With LDA, we obtain for MgLaNi2Ge2 (P-3m1) a density of electronic states g(E) within roughly 0.2 eV on either side of the Fermi level of 0.634 states/eV per atom.
Calculations on HfNbSn (I4/mmm) with GGA-PBEsol yield a density of electronic states g(E) within roughly 0.2 eV on either side of the Fermi level of 0.514 states/eV per atom, a Voigt–Reuss–Hill shear modulus of 38.45 GPa, a Hill-averaged Young's modulus of 105.5 GPa, an elastic modulus C11 of 152.9 GPa, an elastic modulus C12 of 139.2 GPa and an elastic modulus C13 of 102.8 GPa.
Calculations on an YGe(100) slab (Pnma) (thickness t = 11.8 Å) with r²SCAN+rVV10 yield a density of electronic states g(E) within roughly 0.2 eV on either side of the Fermi level of 0.637 states/eV per atom.
Calculations on YZn2Al (Cmcm) with r²SCAN yield a density of electronic states g(E) within roughly 0.2 eV on either side of the Fermi level of 0.291 states/eV per atom.
Calculations on InB3Sb4 (R3m) (at 10 GPa) with r²SCAN yield a density of electronic states g(E) within roughly 0.2 eV on either side of the Fermi level of 0.246 states/eV per atom.
With TM, we obtain for Mg5RhAg (P4/mmm) a density of electronic states g(E) within roughly 0.2 eV on either side of the Fermi level of 0.423 states/eV per atom.
Calculations on rutile-type RuO2 (ε_[100] = +1%, uniaxial) with AM05 yield a density of electronic states g(E) within roughly 0.2 eV on either side of the Fermi level of 0.589 states/eV per atom, an E(ε) − E(0) of 0.242 meV per atom and a uniaxial stress σ (positive in tension) of 0.813 GPa.
With TM, we obtain for the (001) surface of MoCoNi2 (Cmcm) (8.3 Å film) a density of electronic states g(E) within roughly 0.2 eV on either side of the Fermi level of 0.866 states/eV per atom.
With r²SCAN, we obtain for Ti2Ag4Ni2B (I4/mmm) a density of electronic states g(E) within roughly 0.2 eV on either side of the Fermi level of 0.778 states/eV per atom, a spin polarization near E_F of 50.43 % and a maximum site-projected spin moment of 1.479 μ_B.
Calculations on In8SnPb (C2/m) ((010)-plane biaxial strain: -1.6%) with HSE12s yield a density of electronic states g(E) within roughly 0.2 eV on either side of the Fermi level of 0.406 states/eV per atom and a mean in-plane stress (negative in compression) of -0.869 GPa.
Calculations on antiperovskite Lu3AlC with HISS yield a density of electronic states g(E) within roughly 0.2 eV on either side of the Fermi level of 0.092 states/eV per atom.
Calculations on PdTa2Te5Se (Cm) with OFR2 yield a density of electronic states g(E) within roughly 0.2 eV on either side of the Fermi level of 0.226 states/eV per atom.